DFT results

revTPSS run on rock-salt lead telluride (space group Fm3̄m) finished: conventional cell volume = 273.3 Å³, number of formula units Z = 4
PBEsol run on Sc₄AlGaN₆ (space group C2/m) finished: unit cell volume (Z = 2) = 251.0 Å³, volume per atom = 10.46 Å³
r²SCAN run on Cs₃NaAu₃ (space group C2/m) finished: volume of the unit cell (Z = 4) = 1067 Å³, volume per atom = 38.10 Å³
LDA run on Zn₅S₂SeTe₂ (space group C222) finished: cell volume V = 902.3 Å³, number of formula units Z = 4
r²SCAN run on Sc2Ru3Si5 (space group Ibam) finished: unit-cell volume (40 atoms) = 612.0 Å³
PBEsol run on AgInSiS4 (space group I-4) finished: volume of the unit cell = 305.3 Å³, number of formula units Z = 2
r²SCAN run on fluorite-type platinum dialuminide (space group Fm3̄m) finished: volume of the unit cell = 205.3 Å³, number of atoms in the cell = 12
r²SCAN run on BaCu₂Si (space group P6₃/mmc) finished: unit cell volume (8 atoms) = 169.8 Å³, volume per atom = 21.22 Å³
HSE06 run on stannite copper zinc germanium selenide finished: unit-cell volume (16 atoms) = 353.8 Å³
PET-OMat-S (machine-learned potential) run on Nb₃WPt₄Si₄ (space group Pm) finished: volume of the unit cell = 182.7 Å³, number of formula units Z = 1
PBE run on Ru₃Co₂Cu (space group Pm) finished: volume of the conventional unit cell = 75.80 Å³, number of atoms in the cell = 6
r²SCAN run on LaNi₂ (space group P6/mmm) finished: unit cell volume = 57.39 Å³, number of atoms in the cell = 3
r²SCAN run on Cu₂Ga₅O₂N (space group Cmm2) finished: volume of the unit cell = 266.0 Å³, number of formula units Z = 2, volume per atom = 13.30 Å³
PBEsol run on Pd₁₆AgAu (space group C2/m) finished: unit cell volume = 531.4 Å³, number of formula units Z = 2
MACE-MPA-0 (machine-learned potential) run on FeTi₂S₄ (space group C2/m) finished: unit cell volume = 221.2 Å³, number of formula units Z = 2
r²SCAN run on ThMo₂Si₂C (space group P4/mmm) finished: cell volume V = 96.06 Å³, number of formula units Z = 1
SCAN run on Sn₂ZrGeS₄Se₄ (space group C2) finished: unit cell volume = 713.9 Å³, number of atoms in the cell = 24
r²SCAN run on YGeNbO6 (space group P21/c) finished: unit cell volume = 416.9 Å³, number of formula units Z = 4
r²SCAN run on CaSnN₂ (space group I4̄2d) finished: volume of the unit cell = 252.5 Å³, number of formula units Z = 4
r²SCAN run on NaIF6 (space group R-3) finished: volume of the unit cell (hexagonal axes) = 382.6 Å³, number of formula units Z = 3
r²SCAN run on PdTe2 (space group Pnnm) finished: cell volume V = 155.5 Å³, number of atoms in the cell = 6, volume per atom = 25.92 Å³
r²SCAN run on Mg₂RuZn₃ (space group R3̄m) finished: cell volume (hexagonal axes) = 283.1 Å³, number of atoms in the cell = 18, volume per atom = 15.73 Å³
r²SCAN run on calcite-type indium borate (space group R3̄c) finished: volume of the unit cell (hexagonal axes) = 314.7 Å³, number of formula units Z = 6
PBEsol run on CsO3Cl (space group P21/m) finished: volume of the conventional unit cell = 220.3 Å³, number of formula units Z = 2